Computed values

crystal; symmetry; method; average Bader volume of Sr [Å^3]; average Bader volume of Cr [Å^3]; average Bader volume of N [Å^3]
Sr₄CrN₄; Pnma; DFT (r2SCAN); 19.5; 15.1; 21.0